r²SCAN+rVV10 run on EuLuCuTe3 in #63 finished: volume of the conventional unit cell = 669.4 Å³, number of formula units Z = 4
GGA-PBE run on NiCu2Zn in #123 finished: volume of the conventional unit cell (Z = 1) = 48.22 Å³
GGA-PBEsol run on La2AuZn in #123 finished: volume of the conventional unit cell (Z = 1) = 101.6 Å³, volume per atom = 25.39 Å³
SevenNet-0 (machine-learned potential) run on Cr2Ni3AuPd2 in #69 finished: cell volume V (Z = 4) = 429.7 Å³, volume per atom = 13.43 Å³